Computed values

Calculations on Ga2AlLa3Ba3Si3 [C2] (keeping the Ca3La3AlGa2Si3 lattice) with PET-OMat-S (machine-learned potential) yield a lowest zone-centre optic mode frequency (negative when imaginary) of 61.23 cm^-1.
With r2SCAN meta-GGA, we obtain for Co2MnNb [Fm-3m] a saturation magnetisation μ_0M_s of 1.33 T and a spin polarisation P(E_F) of 87 %.
Calculations on SnCuSr [P-6m2] with r2SCAN meta-GGA yield a T_lum (film thickness 10 nm) of 45 %, a bandwidth of hyperbolic dispersion of 0.37 eV and a mean imaginary part of the interband dielectric function from 800 to 2500 nm of 11.
With r2SCAN meta-GGA, we obtain for CaPtGa5 [P4/mmm] a shear modulus G of 39.6 GPa, an E-modulus of 101 GPa, a Poisson's ratio ν of 0.28, a ρ_calc of 7.47 g cm⁻³, a hydrostatic bulk modulus of 76.1 GPa and a universal anisotropy factor A_U of 0.41.
Calculations on Be2ZnTe3 [Cc] with HSE06 hybrid DFT yield a computed band gap of 2.77 eV.
Calculations on Bi2W3O16Te2 [C2/c] with r2SCAN meta-GGA yield a u_rms(Bi) along a at 298 K of 0.091 Å, a b-axis RMS displacement of Bi at 298 K of 0.097 Å, a root mean square atomic displacement (Bi, ∥ c, 298 K) of 0.085 Å, a u_rms(W) along a at 298 K of 0.076 Å, a b-axis RMS displacement of W at 298 K of 0.067 Å and a root mean square atomic displacement (W, ∥ c, 298 K) of 0.074 Å.
Calculations on TiIr3 [P63/mmc] with HSE06 hybrid DFT yield a N(E) within ~0.4 eV of E_F of 0.531 states/eV per atom.
With HSE06 hybrid DFT, we obtain for Cu5O(PO4)3 [P21/m] a largest absolute integrated magnetization in any Cu atomic sphere of 0.78 μ_B.
Calculations on Fm-3m HfN(100) on P-1 HfZrO4(001) [baddeleyite (001)] with r²SCAN+rVV10 yield a shortest distance across the interface of 2.05 Å and an interfacial dipole shift of -1.20 eV.
With r2SCAN meta-GGA, we obtain for the AlTh3C3(111) surface [P4/mmm] a surface formation energy of 1.27 J m-2.
Calculations on La4SnPTe2 [P2/m] with r²SCAN+rVV10 yield a NN La–P separation of 3.07 Å, a NN La–Sn separation of 3.15 Å and a NN La–Te separation of 3.25 Å.
Calculations on Cr3Si-type Nb3Sb with r2SCAN meta-GGA yield a shear modulus G of 87 GPa and an E-modulus of 225 GPa.
Calculations on RhRuZrMg [F-43m] with HSEsol yield a lowest zone-centre optic mode frequency (negative when imaginary) of 186.3 cm^-1.
Calculations on Ag2PTeSe4 [P1] with r²SCAN+rVV10 yield a B_0 of 30 GPa.
With r2SCAN meta-GGA, we obtain for OsWTi5B6 [C2/m] an enthalpy of formation of -0.89 eV/atom.
With HSE06+SOC, we obtain for conduction-band electrons in SnAu2BaS4 [C2221] a maximum power factor divided by relaxation time at 300 K of 2.5 ×10¹⁰ W/(m K² s), a maximum power factor divided by relaxation time at 600 K of 6.5 ×10¹⁰ W/(m K² s) and a maximum power factor divided by relaxation time at 900 K of 11 ×10¹⁰ W/(m K² s).
With r²SCAN+rVV10, we obtain for Rb3PaPu3Se8 [R-3m] a NN Pa–Se separation of 2.87 Å, a NN Pu–Se separation of 2.93 Å and a NN Rb–Se separation of 3.44 Å.
With r²SCAN+U, we obtain for NiLi2Cs2F6 [C2/m] a m*_DOS (electrons) of 6.3 m_e, a conduction band effective density of states N_c at 300 K of 4e+20 cm⁻³, an E(next same-spin CB) − E(lowest CB) of 0.59 eV, a spin splitting between the conduction band edges of 1.94 eV, a hole effective mass m_p* of 27 m_e and a DOS effective mass m*_DOS (holes) of 15 m_e.
Calculations on W on Hf's site next to interstitial O in monoclinic HfO2 [P21/c] with r2SCAN meta-GGA (remark: W_Hf–O_i(-2) is lower with its parts further apart; the host may rearrange around W_Hf–O_i(-3)) yield a charge-state transition level (2−/3−) referenced to the VBM of 3.94 eV.
Calculations on La2PtIn3 [P63/mmc] with r2SCAN meta-GGA yield a N(E_F) of 0.48 per eV per atom.
Calculations on SrZnO2 (strontium zinc oxide) [R-3m] (ε_biax = -1% in the (10-10) plane) with r²SCAN+D4 (remark: without LO-TO splitting) yield a highest Γ-point phonon frequency of 785 cm^-1.
With r2SCAN meta-GGA, we obtain for phenacite-type germanium nitride (T = 600 K) a cubic anharmonicity of the forces at classical thermal amplitudes as a percentage of the harmonic term of 18, a percentage of the inverse lifetime of heat-carrying phonons due to four-phonon collisions of 14 and an off-diagonal contribution to lattice thermal conductivity in percent of 1.
With r2SCAN meta-GGA, we obtain for Li2Ba2Cd [Immm] a frequency of the uppermost Ba NQR line of 6.48 MHz and a cadmium electric field gradient (V_zz) of -7.66 ×10²¹ V/m².
Calculations on AsCl11 [P-1] with r²SCAN+SOC yield a spin-splitting energy ΔE (VB) of 0.00 meV, a valence-band spin-splitting coefficient α of 0.00 eV Å, a conduction-band spin splitting Δ_c of 0.00 meV and a spin-splitting parameter α of the conduction band of 0.00 eV Å.
With r2SCAN meta-GGA, we obtain for Ga11ZnCo4 [P2/m] a N(E_F) of 0.35 per eV per atom.
With r2SCAN meta-GGA, we obtain for Heusler SnFeRu2 a Ru 4d orbital occupancy per atom of 7.6, a mean energy of the filled ruthenium 4d states measured from the Fermi level of -2.20 eV, a Fe 3d orbital occupancy per atom of 6.4, a mean energy of the filled iron 3d states measured from the Fermi level of -3.47 eV, a Sn 5s orbital occupancy per atom of 1.3 and a mean energy of the filled tin 5s states measured from the Fermi level of -8.54 eV.
Calculations on Sr2Ba2As2O [I4/mmm] (T = 300 K) with r²SCAN+rVV10 yield a κ_lat of 1.8 W m⁻¹ K⁻¹, a κ_lat without phonon-isotope scattering of 1.8 W m⁻¹ K⁻¹, a phonon thermal conductivity κ_ph in grains of size 100 nm of 1.3 W m⁻¹ K⁻¹, a lattice component of thermal diffusivity of 1.3 mm²/s, a ρc_v of 1.35 MJ/(m³ K) and an anharmonic phonon linewidth as a percentage of phonon frequency (weighted by heat capacity) of 4.7.
Calculations on Mg6RhBi2 [P-62m] with r2SCAN meta-GGA yield an enthalpy of formation of -0.29 eV/atom.
With HSE06 hybrid DFT, we obtain for Nb2F5 [Im-3m] a computed direct gap E_g^dir of 1.84 eV.
Calculations on VBe12 (vanadium beryllide) [I4/mmm] with r2SCAN meta-GGA yield a B_0 of 132 GPa.
Calculations on SnScBiO5 [I4/mmm] with r²SCAN+rVV10 yield a cell volume per atom of 15.7 A^3/atom.
Calculations on NaYbAsS4 [Ama2] with r2SCAN meta-GGA yield a sodium electric field gradient (V_zz) of -0.77 ×10²¹ V/m², an EFG asymmetry parameter η at the Na site of 0.11, a magnitude of C_Q(Na) of 1.94 MHz, a frequency of the uppermost Na NQR line of 0.970 MHz, an arsenic electric field gradient (V_zz) of 2.57 ×10²¹ V/m² and an EFG asymmetry parameter η at the As site of 0.40.